With GGA-PBEsol, we obtain for rhombohedral ScGaN$_{2}$ [R-3m, #166] (P = 16 GPa) a softest optical mode frequency at q = 0 (negative if unstable) of 167.9 cm⁻¹, a Tr(κ$_{L}$)/3 at room temperature of 20.28 W/(m·K), a κ$_{lat}$ ⊥ c at room temperature of 21.86 W/(m·K), a c-axis phonon thermal conductivity κ$_{ph}$ at room temperature of 17.11 W/(m·K) and a directionally averaged lattice thermal conductivity at room temperature without isotope scattering of 20.52 W/(m·K).

Calculations on hexagonal CaCo$_{2}$Zn$_{3}$ [P6/mmm, #191] (double counting: fixed, kelvin: 600) with PBEsol+DMFT at 600 K with a fixed double counting yield a share of the density of states projected onto magnetic ions at the poorer gap edge in dynamical mean-field theory (0 if there is no gap or a wide band sets it) of 0.0 %.

With optB86b-vdW, we obtain for α-SnO [P4/nmm] an exfoliation energy (E$_{exf}$) of 29.9 meV/Å².

Calculations on trigonal Pb$_{2}$Ta$_{3}$S$_{6}$ [P-3m1, #164] with vdW-DF-cx yield a formation energy per atom of -1.0 eV per atom.

With GGA-PBE, we obtain for ZrIrSi3 [I4mm] a density of states within about 0.2 eV of the Fermi energy of 0.413 states/eV per atom, a Hill shear modulus of 33.55 GPa, an E$_{VRH}$ of 93.62 GPa, a second-order elastic constant C$_{11}$ of 181.6 GPa, a second-order elastic constant C$_{12}$ of 138.7 GPa and a second-order elastic constant C$_{13}$ of 111.0 GPa.

With r2SCAN+D4, we obtain for orthorhombic LaSI [Pmmn, #59] a static dielectric constant κ of 9.

With GGA-PBEsol, we obtain for B2 CoAl a K$_{0}$ of 194 GPa. When it is measured, the bulk modulus is 162 GPa (CsCl type).

Calculations on cubic Tl$_{4}$WO$_{5}$ [F-43m, #216] with r²SCAN yield a density ρ of 6.06 g/cm^3, a formation energy ΔE$_{cp}$ relative to the most competing phases of 93 meV per atom and a cohesive energy E$_{c}$ of 4.39 eV per atom.

Calculations on rhombohedral BeZnSe$_{2}$ [R3m, #160] ((0001)-plane biaxial strain: +1%) with GGA-PBEsol yield a K$_{0}$ of 67 GPa.

With r2SCAN+rVV10, we obtain for BaRu2Sb2 [I4/mmm] a computed energy gap of 0.0 eV.

Calculations on tetragonal Li$_{4}$Cu$_{2}$AlSn [P-4m2, #115] with r²SCAN yield a plasma energy (minimum over polarisation directions) of 6.17 eV, an integrated solar absorptance A$_{sol}$ of an optically flat surface of 22 %, a −ε$_{1}$/ε$_{2}$ at 800 nm of 5.15, a reflectance (800 nm) of 92 %, a visible light transmission (VLT) at 10 nm film thickness of 76 % and a reflectivity difference ΔR between polarisations at λ = 800 nm of 2 points.

Calculations on orthorhombic ZrTe$_{5}$ [Cmcm, #63] with r2SCAN+rVV10 yield an average volume per atom of 34 Å^3/atom.